Computed values

We ran r2SCAN+U+rVV10 on Br5CaCsMn (space group C2/c, monoclinic) and found that its hole effective mass at 9° from the normal to the bc plane is 5.8 m_e, its hole effective mass along [010] is 6.8 m_e and its effective hole mass along a direction tilted 9° from the c axis is 8.2 m_e.
We ran r2SCAN+rVV10 on BaCl2 (space group P-62m, hexagonal) and found that its effective hole mass parallel to the ab plane is 3.4 m_e and its hole mass parallel to the c-axis is 1.8 m_e.
We ran r2SCAN+rVV10 on RbTlS3 (space group P21) and found that its a-axis hole mass m_h,a is 0.60 m_e, its hole effective mass along [010] is 4.2 m_e and its hole effective mass perpendicular to the ab plane is 4.7 m_e.
We ran r2SCAN+rVV10 on C14H8CuN4S2 (space group C2/c) and found that its hole effective mass at 9° from the normal to the bc plane is 6.6 m_e, its hole effective mass along [010] is 22 m_e and its effective hole mass along a direction tilted 9° from the c axis is 25 m_e.
We ran DFT (r2SCAN) on BrLi3Mg2O6 (space group C2/m, monoclinic) and found that its hole effective mass at 17° from the normal to the bc plane is 1.2 m_e, its effective hole mass along a direction tilted 17° from the c axis is 2.7 m_e and its hole effective mass along [010] is 3.8 m_e.
When Na6Sr3P4S16 (space group R3m) is calculated with DFT (r2SCAN), the effective hole mass parallel to the ab plane is 14 m_e and the hole mass parallel to the c-axis is 0.65 m_e.
We ran DFT (r2SCAN) on Zn3MnSe4 (space group I-42m) and found that its effective hole mass parallel to the ab plane is 1.4 m_e and its hole mass parallel to the c-axis is 0.69 m_e.
We ran DFT (r2SCAN) on Sr3Ce2ZrN6 (space group C2/m) and found that its m_h* (14° from a) is 1.1 m_e, its hole effective mass along [010] is 1.4 m_e and its effective hole mass along a direction tilted 14° from the normal to the a–b plane is 2.4 m_e.
We ran r2SCAN+rVV10 on HIRb (space group C2/m, monoclinic) and found that its effective hole mass along a direction tilted 6° from the normal to the a–b plane is 1.0 m_e, its hole effective mass along [010] is 4.8 m_e and its m_h* (6° from a) is 5.9 m_e.
When K3PaGe2Te6 (space group C2/m) is calculated with r2SCAN+rVV10, the a-axis hole mass m_h,a is 0.76 m_e and the hole effective mass along [010] is 0.76 m_e.
We ran r2SCAN+rVV10 on Sb3Sr2Zn2 (space group C2/m, monoclinic) and found that its hole effective mass along [010] is 0.14 m_e, its effective hole mass along a direction tilted 19° from the normal to the a–b plane is 0.50 m_e and its m_h* (19° from a) is 2.9 m_e.
When Cl8CuMn2Tl (space group P-3, trigonal) is calculated with r2SCAN+U+rVV10, the effective hole mass parallel to the ab plane is 2.3 m_e and the hole mass parallel to the c-axis is 6.9 m_e.
When ordered Rb0.5Na0.5SH (space group I4/m, tetragonal) is calculated with DFT (r2SCAN), the effective hole mass parallel to the ab plane is 1.6 m_e and the hole mass parallel to the c-axis is 27 m_e.
We ran r2SCAN+rVV10 on Ag3Cl4Cs (space group Cmmm, orthorhombic) and found that its a-axis hole mass m_h,a is 0.51 m_e and its hole effective mass along [010] is 0.76 m_e.
We ran r2SCAN+rVV10 on C12H8F2N2 (space group P21/c, monoclinic) and found that its hole effective mass along [010] is 1.6 m_e, its m_h* at 5° from [10−1] is 6.4 m_e and its m_h* at 11° from [101] is 26 m_e.
When C12H12CdCl2N4 (space group P-1, triclinic) is calculated with r2SCAN+rVV10, the m_h* (5° from a) is 2.5 m_e and the effective hole mass along a direction tilted 10° from the normal to the a–b plane is 13 m_e.
When NbO3Rb (space group P-1, triclinic) is calculated with DFT (r2SCAN), the m_h* (9° from a) is 2.3 m_e and the m_h* at 15° from [111] is 11 m_e.
We ran DFT (r2SCAN) on As2BaO11Ta2 (space group R-3m, rhombohedral) and found that its effective hole mass parallel to the ab plane is 3.7 m_e and its hole mass parallel to the c-axis is 3.1 m_e.
When GeN2Sr (space group I-42d, tetragonal) is calculated with DFT (r2SCAN), the effective hole mass parallel to the ab plane is 2.9 m_e and the hole mass parallel to the c-axis is 0.72 m_e.
When Cs2RuBr2F4 (space group Fmmm) is calculated with r2SCAN+rVV10, the a-axis hole mass m_h,a is 2.3 m_e and the hole mass parallel to the c-axis is 3.5 m_e.
We ran r2SCAN+U on Co2CuLa3O9 (space group P-3c1, trigonal) and found that its effective hole mass parallel to the ab plane is 2.6 m_e and its hole mass parallel to the c-axis is 18 m_e.
We ran DFT (r2SCAN) on B3Ca2ClH4O8 (space group P21/c, monoclinic) and found that its m_h* at 27° from [101] is 6.7 m_e, its hole effective mass along [010] is 11 m_e and its m*_h (∥ [10−1]) is 19 m_e.
When KS3SiTl (space group C2/m, monoclinic) is calculated with r2SCAN+rVV10, the hole effective mass along [010] is 0.45 m_e, the m_h* at 7° from [10−1] is 2.3 m_e and the m_h* at 15° from [101] is 2.8 m_e.
We ran r2SCAN+rVV10 on AlCuHg2Te4 (space group Pmn21, orthorhombic) and found that its a-axis hole mass m_h,a is 0.52 m_e, its hole effective mass along [010] is 0.80 m_e and its hole mass parallel to the c-axis is 1.1 m_e.
When H12Ra3Rh2 (space group P-3m1, trigonal) is calculated with DFT (r2SCAN), the effective hole mass parallel to the ab plane is 20 m_e and the hole mass parallel to the c-axis is 4.0 m_e.
We ran r2SCAN+rVV10 on Ba2MgSe3 (space group Pnma) and found that its hole mass parallel to the c-axis is 0.67 m_e, its a-axis hole mass m_h,a is 1.3 m_e and its hole effective mass along [010] is 3.4 m_e.
We ran DFT (r2SCAN) on high-temperature B3Ba3O9Y and found that its effective hole mass parallel to the ab plane is 7.1 m_e and its hole mass parallel to the c-axis is 5.5 m_e.
When PuWO6 (space group R-3) is calculated with DFT (r2SCAN), the effective hole mass parallel to the ab plane is 11 m_e and the hole mass parallel to the c-axis is 12 m_e.
We ran r2SCAN+rVV10 on C2H9Ag2N2S3Sb (space group Pc) and found that its hole effective mass at 8° from the normal to the bc plane is 2.1 m_e and its effective hole mass along a direction tilted 8° from the c axis is 4.6 m_e.
When Cl6MgPdRb (space group C2, monoclinic) is calculated with r2SCAN+rVV10, the m_h* (5° from a) is 4.9 m_e and the hole effective mass along [010] is 18 m_e.
We ran DFT (r2SCAN) on Ba2Be2CeP4 (space group C2/m, monoclinic) and found that its effective hole mass along a direction tilted 5° from the c axis is 0.85 m_e, its hole effective mass along [010] is 0.91 m_e and its hole effective mass at 5° from the normal to the bc plane is 1.6 m_e.
We ran DFT (r2SCAN) on H8LuN4Rb (space group C2/c, monoclinic) and found that its effective hole mass along a direction tilted 13° from the c axis is 2.7 m_e, its hole effective mass at 13° from the normal to the bc plane is 7.3 m_e and its hole effective mass along [010] is 7.4 m_e.